Computed values

DFT-r2SCAN run on ScMgRhCu in F-43m finished: interband ε2 (0.5 eV) = 100, interband ε2 (0.75 eV) = 50, interband ε2 (1 eV) = 20, interband ε2 (1.25 eV) = 10, interband ε2 (1.5 eV) = 9.3, interband ε2 (2 eV) = 7.5
DFT-r2SCAN run on Sc8C4N in R-3m, no. 166 finished: interband ε2 (0.5 eV) = 10, interband ε2 (0.75 eV) = 13, interband ε2 (1 eV) = 14, interband ε2 (1.25 eV) = 13, interband ε2 (1.5 eV) = 12, interband ε2 (2 eV) = 13
DFT-r2SCAN run on CoPd2Cu in R-3m finished: interband ε2 (3 eV) = 11, interband ε2 (5 eV) = 4.9
DFT-r2SCAN run on Sr2Au3Zn5 in Ibam, no. 72 finished: interband ε2 (3 eV) = 4.9, interband ε2 (5 eV) = 4.7
DFT-r2SCAN run on YPS in Pnma, no. 62 finished: interband ε2 (0.5 eV) = 0.60, interband ε2 (0.75 eV) = 3.0, interband ε2 (1 eV) = 3.2, interband ε2 (1.25 eV) = 3.1, interband ε2 (1.5 eV) = 2.9, interband ε2 (2 eV) = 4.8
DFT-r2SCAN run on TiRh5Al4 in P4/mmm, no. 123 finished: interband ε2 (3 eV) = 14, interband ε2 (5 eV) = 6.6
DFT-r2SCAN run on Y2Pt4ZnAl3 in P-4m2, no. 115 finished: interband ε2 (0.5 eV) = 80, interband ε2 (0.75 eV) = 54, interband ε2 (1 eV) = 38, interband ε2 (1.25 eV) = 24, interband ε2 (1.5 eV) = 23, interband ε2 (2 eV) = 13
DFT-r2SCAN run on Sc3Mg2Pd3 in Immm finished: interband ε2 (3 eV) = 5.5, interband ε2 (5 eV) = 9.9
DFT-r2SCAN run on NdPdSb2 in P4/nmm finished: interband ε2 (3 eV) = 12, interband ε2 (5 eV) = 7.7
DFT-r2SCAN run on DyCuSi in P6_3/mmc, no. 194 finished: interband ε2 (0.5 eV) = 6.9, interband ε2 (0.75 eV) = 9.5, interband ε2 (1 eV) = 68, interband ε2 (1.25 eV) = 36, interband ε2 (1.5 eV) = 25, interband ε2 (2 eV) = 13
DFT-r2SCAN run on Ni7InGe2 in I4/mmm, no. 139 finished: interband ε2 (3 eV) = 10, interband ε2 (5 eV) = 6.2
DFT-r2SCAN run on Pd2CuSn in P4/mmm, no. 123 finished: interband ε2 (0.5 eV) = 37, interband ε2 (0.75 eV) = 22, interband ε2 (1 eV) = 15, interband ε2 (1.25 eV) = 17, interband ε2 (1.5 eV) = 19, interband ε2 (2 eV) = 17
DFT-r2SCAN run on Mg14InSn in P4/mmm, no. 123 finished: interband ε2 (0.5 eV) = 116, interband ε2 (0.75 eV) = 82, interband ε2 (1 eV) = 55, interband ε2 (1.25 eV) = 38, interband ε2 (1.5 eV) = 28, interband ε2 (2 eV) = 14
DFT-r2SCAN run on Ca2MgAgN in P4/mmm, no. 123 finished: interband ε2 (3 eV) = 8.1, interband ε2 (5 eV) = 3.2
DFT-r2SCAN run on LaRu2Zn3 in P6/mmm finished: interband ε2 (3 eV) = 11, interband ε2 (5 eV) = 5.3
DFT-r2SCAN run on Ni2PdB in Cmcm finished: interband ε2 (3 eV) = 9.8, interband ε2 (5 eV) = 6.5
DFT-r2SCAN run on LiY2Os in Fm-3m, no. 225 finished: interband ε2 (3 eV) = 6.8, interband ε2 (5 eV) = 11
DFT-r2SCAN run on PrIrP in I4_1md, no. 109 finished: interband ε2 (0.5 eV) = 39, interband ε2 (0.75 eV) = 21, interband ε2 (1 eV) = 25, interband ε2 (1.25 eV) = 24, interband ε2 (1.5 eV) = 20, interband ε2 (2 eV) = 17
DFT-r2SCAN run on Sr2CuAsN in P21/m finished: interband ε2 (0.5 eV) = 17, interband ε2 (0.75 eV) = 11, interband ε2 (1 eV) = 3.6, interband ε2 (1.25 eV) = 1.9, interband ε2 (1.5 eV) = 2.2, interband ε2 (2 eV) = 5.2
DFT-r2SCAN run on LiLuCuAl in F-43m, no. 216 finished: interband ε2 (3 eV) = 15, interband ε2 (5 eV) = 9.6
DFT-r2SCAN run on Ra5HO4 in C2/m, no. 12 finished: interband ε2 (3 eV) = 0.14, interband ε2 (5 eV) = 2.8
DFT-r2SCAN run on BaMg3Ni in Pm-3m, no. 221 finished: interband ε2 (3 eV) = 13, interband ε2 (5 eV) = 3.4
DFT-r2SCAN run on Sr2PtZn2 in C2/m, no. 12 finished: interband ε2 (3 eV) = 6.3, interband ε2 (5 eV) = 3.1
DFT-r2SCAN run on MnRh4Al3 in Pmmm, no. 47 finished: interband ε2 (0.5 eV) = 35, interband ε2 (0.75 eV) = 33, interband ε2 (1 eV) = 29, interband ε2 (1.25 eV) = 25, interband ε2 (1.5 eV) = 22, interband ε2 (2 eV) = 19